DFT results

DFT (r2SCAN) predicts that α-FeSi2 on Si(111), with segregated C has a specific interfacial energy of 1.39 J/m2. GAM predicts that ordered MgP$_{0.5}$Sb$_{1.5}$ (Cmc2$_{1}$, orthorhombic) has a formation energy of 0.27 eV atom⁻¹. PBEsol+DMFT gives Co4Ni3Ga (I4/mmm) (+1% biaxial strain in the (001) plane) a long-time d-shell moment in the paramagnet (maximum over sites) of 0.900 μB, a largest unscreened (instantaneous) d-shell local moment of 1.620 μB and an effective mass enhancement of 2.379. r²SCAN+rVV10 gives TaSbSe$_{4}$ (C2/m, monoclinic) an interband imaginary permittivity ε″ at 3 eV of 8.1 and an interband imaginary permittivity ε″ at 5 eV of 12.